DFT results

BaPtZnIn (R3m) by r2SCAN -> ΔH_f -0.65 eV per atom
crystalline W–ZrO2 interface by r2SCAN with HSE06 band edges (remark: a learned potential made the glass; doubtful) -> p-type SBH 3.874 eV
ThRhGa (No. 189) by PBEsol+SOC -> ħΩ_p 3.2 eV, rms Fermi velocity √⟨v_F²⟩ 0.37 ×10⁶ m/s, spin-summed density of states at the Fermi energy 0.57 per eV per atom, electron–phonon mass-enhancement parameter λ 0.39, electron–phonon transport coupling constant λ_tr 0.38, phonon energy ħω where cumulative λ_tr(ω) reaches λ_tr/2 13 meV
KLaRu2O6 (No. 123) by LAK (remark: doubtful: the run may have ended in a false, metastable or unconverged electronic or spin state) -> DOS within ~0.2 eV of E_F 0.667 states/eV per atom, highest spin magnetic moment among all atomic sites 0.011 μ_B
SrCa2Cu2 (No. 127) by r2SCAN -> V_zz(Sr) 2.40 ×10²¹ V/m², Sr-site field-gradient asymmetry parameter 0.00, abs(C_Q) for Sr 17.7 MHz, highest zero-field quadrupole resonance frequency of the Sr nuclei 2.95 MHz, V_zz(Ca) 1.97 ×10²¹ V/m², Ca-site field-gradient asymmetry parameter 0.28
YMgBi2 (No. 129) by r2SCAN+rVV10 -> D(E_F) 0.27 per eV per atom
Ca2ZnMoO6 (No. 146) by r2SCAN -> mean vibrational wavenumber of the Ca sublattice 202 1/cm, mean vibrational wavenumber of the Zn sublattice 173 1/cm, mean vibrational wavenumber of the Mo sublattice 264 1/cm, mean vibrational wavenumber of the O sublattice 412 1/cm
NaBaCe2(CO3)4F (P63/mmc) by r2SCAN+U -> Ba 5p orbital occupancy per atom 6.0, normalized first moment of the occupied Ba 5p projected density of states about the VBM -12.74 eV, Ce 5d orbital occupancy per atom 1.1, normalized first moment of the occupied Ce 5d projected density of states about the VBM -5.75 eV, Ce 4f orbital occupancy per atom 1.2, normalized first moment of the occupied Ce 4f projected density of states about the VBM -0.25 eV